1. Ga₈Cu₃W₂ [I4̄3d, No. 220]: r²SCAN 4p-projected electron count per Ga site in the occupied bands 2.1, Ga 4p-band center vs. EF (occupied states) -4.07 eV
2. NpV2PoO8 [Imm2]: r²SCAN volume 14.1 Å³ per atom
3. Hg3Sb2Br2 [P-1]: r2SCAN+rVV10 energy spacing of the two uppermost valence bands 1.20 eV
4. Mn₈O₁₃F₃ [P1, No. 1]: r2SCAN+U spin polarization of the current 100 %
5. GaLu₃C [Pm3̄m, No. 221]: PBEsol net magnetic moment μ 0.00 μ_B/atom
6. Cr₂WO₈ [P3̄m1, No. 164]: TASK density of states within about 0.4 eV of the Fermi energy 0.321 states/eV per atom
7. Pnnm PtGe₂(110)/I4/mmm Sr₂TiO₄(001) stack: r2SCAN+rVV10 (remark: this method failed a lab check: work of separation) work per unit area to separate the interface into two free surfaces 0.845 J m⁻²
8. P6₃/mmc Co(101̄0)/P1̄ In₄Sn₃O₁₂(001) Schottky contact: r2SCAN+rVV10 with HSE06 band edges (remark: this method failed a lab check: a barrier's change between two metals on one substrate) n-type Schottky barrier height -0.187 eV, p-type Schottky barrier height 2.97 eV
9. ScCuSb₂S₅ [Cmc2₁, No. 36], magnesium at the scandium position, at the defect's most favorable μ limit: r2SCAN+rVV10 with HSE06 band edges (remark: further charges may be stable) E_form (EF at midgap) 0.43 eV
10. CoCa₂PoO₆ [P2₁/c, No. 14]: r2SCAN+U minimum polonium–oxygen bond distance d_min 2.06 Å, minimum cobalt–oxygen bond distance d_min 2.09 Å, minimum calcium–oxygen bond distance d_min 2.33 Å
11. Pt₃NiTe₄ [Fmmm, No. 69]: WC density of states within about 0.2 eV of the Fermi energy 0.334 states/eV per atom
12. monoclinic HfO₂, fluorine–sulfur complex (F_O–S_O): HSE06 (remark: F_O–S_O(+7) is lower with its parts further apart; F_O–S_O(+7) may not be converged; F_O–S_O(+5) may not be converged; a level of F_O–S_O may be missing) transition level (5+/7+) above Ev 0.77 eV, transition level (5+/7+) below Ec 4.92 eV